First-principles data

SevenNet-l3i5 (machine-learned potential) run on In3As2S in #164 finished: cell volume V = 138.8 Å³, number of atoms in the cell = 6, volume per atom = 23.14 Å³
r2SCAN run on rock-salt sodium fluoride finished: volume of the conventional unit cell = 96.24 Å³, number of formula units Z = 4
MACE-MPA-0+D3(BJ) (machine-learned potential) run on TaOBr2I in #12 finished: unit cell volume (20 atoms) = 551.5 Å³
LDA run on Tb4GaSbS9 in #41 finished: unit-cell volume = 2476 Å³, number of formula units Z = 8, volume per atom = 20.63 Å³
r2SCAN run on ZrZn2Al2 in Cmmm finished: unit cell volume = 324.2 Å³, number of formula units Z = 4
r2SCAN run on Li6SrON2 in #166 finished: unit cell volume (hexagonal axes, 60 atoms) = 613.2 Å³
r2SCAN run on YNiHgSi2 in #119 finished: unit cell volume = 172.7 Å³, number of atoms in the cell = 10
r2SCAN run on Rb2AsI5 in #107 finished: cell volume = 752.1 Å³, number of formula units Z = 2, volume per atom = 47.01 Å³
vdW-DF run on Y3PtZn2 in P-3m1 finished: cell volume V (Z = 1) = 136.2 Å³
PBEsol run on Pb4S3Te in #12 finished: unit cell volume = 439.2 Å³, number of atoms in the cell = 16, volume per atom = 27.45 Å³
PBE run on La2FeScO6 in #123 (remark: doubtful: the cells may be in different spin or electronic states, so their differences needn't come from the stated change) finished: volume of the conventional unit cell = 123.1 Å³, number of atoms in the cell = 10
HSE06 run on AgGa3As2S2 in #115 finished: cell volume (Z = 1) = 179.8 Å³